| Crystal | Symmetry | System | expt. | Theory | Remark | Result |
|---|---|---|---|---|---|---|
| cubic barium zirconate | Pm3̄m | uniaxial strain ∥ [001]: +1% | unstrained BaZrO3 (cubic perovskite, Pm-3m): smallest direct gap 5.3 eV (Γ-Γ) | GW (G0W0 from HSE06) | - | computed minimum direct energy gap 5.426 eV |
| LiNbWO6 | P-421m | - | - | r2SCAN meta-GGA | signs depend on the cell's orientation | NLO coefficient d14 1.99 pm/V |
| VOCl₂Br | C2/m | - | - | rVV10 | - | min. optical phonon freq. at Γ (imag. as negative) -376.4 cm⁻¹ |
| Y₃Te₄ | R3̄m | - | - | vdW-DF-cx | - | density ρ 5.82 g/cm3; energy relative to competing phases 93 meV atom⁻¹; total DOS at the Fermi energy 0.26 per eV per atom |
| SrRh₂P₂ | I4/mmm | - | - | r2SCAN meta-GGA | - | mean interband ε″ (800–2500 nm) 18 |
| K2PtF6 | P-3m1 | - | - | r2SCAN meta-GGA | - | electron Fröhlich coupling constant 11.9; effective longitudinal optical phonon frequency 29 meV |
| MgPtAg₂ | P4/mmm | - | - | r2SCAN meta-GGA | - | reflectivity at 450 nm 55 %; reflectivity at 550 nm 56 %; reflectivity at 633 nm 70 %; reflectivity at 650 nm 72 % |
| Mg₂OSe | Pmmn | N atom occupying a Se lattice site (N(Se)) | - | HSE06 hybrid DFT | further charges may be stable | transition level ε(-/0) measured from the VBM 0.64 eV; transition level ε(-/0) measured down from the CBM 2.93 eV |
| Li₂TiV₃O₈ | R3̄m | - | - | r2SCAN+U | - | ηQ(V) 0.78; magnitude of the V quadrupole coupling constant 9.26 MHz; max. NQR freq. (V) 1.86 MHz |
| Bi₂MoO₆ | Aea2 | Pd atom occupying a Bi lattice site (Pd(Bi)) | - | r2SCAN, against HSE06's band edges | - | donor transition level below the conduction band minimum 2.01 eV; acceptor ionisation energy (EA − EV) 1.20 eV; depth of the deepest CTL from the closest band edge 1.20 eV; photon energy ħω_max at the maximum of the defect emission band 1.18 eV; classical energy barrier to non-radiative capture at the defect 0.44 eV |
| Sr₂Cu₄GeAs₃ | P4̄m2 | - | - | r2SCAN meta-GGA | - | magnitude of the Ge quadrupole coupling constant 85.0 MHz; max. NQR freq. (Ge) 14.2 MHz |
| Ti3Ni2Ga4 | C2/m | - | - | r2SCAN meta-GGA | - | single-crystal elastic constant C44 76.6 GPa; single-crystal elastic constant C55 80.4 GPa; single-crystal elastic constant C66 82.2 GPa; single-crystal elastic constant C15 -18.8 GPa; single-crystal elastic constant C25 -15.7 GPa; single-crystal elastic constant C35 -17.7 GPa |